Computed values

Ga₅P₃Te₃ (space group Pmm2, No. 25) | HSE | volume of the unit cell: 273.7 Å³ | number of atoms in the cell: 11
Cs₃₀CdGe₃₂ (space group P2, No. 3) | HSEsol | cell volume V (63 atoms): 2489 Å³
PaIr3 (space group Pm-3m) | PET-MAD-S 1.6 (machine-learned potential) | cell volume V: 68.11 Å³ | number of formula units Z: 1 | volume per atom: 17.03 Å³
ordered In₀.₂Al₀.₈P₀.₄Sb₀.₆ (space group Cm, No. 8) | r²SCAN-L | unit cell volume: 524.5 Å³ | number of atoms in the cell: 20
CdGeHf₂Cl₁₂ (space group R-3m, No. 166) | rev-vdW-DF2 | unit-cell volume (hexagonal axes, Z = 3): 1664 Å³
cubic Na₂S | vdW-DF | conventional cell volume: 293.4 Å³ | number of formula units Z: 4
Ti₂NiH₂ (space group I4/mmm, No. 139) | PET-OMat-S (machine-learned potential) | unit cell volume: 97.33 Å³ | number of formula units Z: 2 | volume per atom: 9.733 Å³
Ta₂RuNi₅ (space group Cmmm, No. 65) | GGA-PBEsol | volume of the conventional unit cell (Z = 2): 197.3 Å³
Hg2ZnSTe2 (space group I-4m2) | Stillinger-Weber (force field) | unit cell volume: 346.1 Å³ | number of atoms in the cell: 12
Ba2Ge3O8 (space group P-3) | r²SCAN | conventional cell volume (13 atoms): 202.7 Å³
Y₆NiBr₁₀ (space group P-1, No. 2) | GGA-PBEsol | conventional cell volume: 512.3 Å³ | number of formula units Z: 1
Sr₂GaTaO₆ (space group C2/m, No. 12) | HSE | unit cell volume: 244.8 Å³ | number of atoms in the cell: 20
Hf₂TaNbC₄ (space group R-3m, No. 166) | r²SCAN | unit-cell volume (hexagonal axes): 282.5 Å³ | number of formula units Z: 3
LaAlS₂ (space group P2₁/m, No. 11) | r²SCAN | unit cell volume: 173.8 Å³ | number of formula units Z: 2 | volume per atom: 21.73 Å³
ZnWO4 (space group P2/c) | r²SCAN+SOC | unit cell volume (Z = 2): 131.4 Å³
hcp Co (space group P63/mmc) | AM05 | unit cell volume: 20.66 Å³ | number of atoms in the cell: 2 | volume per atom: 10.33 Å³